According to hybrid DFT (HSE06), Gd5 O12 V2 (C2, no. 5) has a max. abs. magnetic moment per Gd atom (within atomic spheres) of 6.88 μB and a max. abs. magnetic moment per V atom (within atomic spheres) of 0.75 μB.

At the hybrid DFT (HSE06) level, Sr2ScMoO6 (P-1) shows a max. abs. magnetic moment per Mo atom (within atomic spheres) of 0.49 μB.

According to hybrid DFT (HSE06), Ce1 Cr1 O6 Pb2 (P2$_1$/c, no. 14) has a max. abs. magnetic moment per Cr atom (within atomic spheres) of 1.70 μB.

At the hybrid DFT (HSE06) level, Cr1 Na1 O6 Ti2 (C2/c, no. 15) shows a max. abs. magnetic moment per Cr atom (within atomic spheres) of 2.45 μB.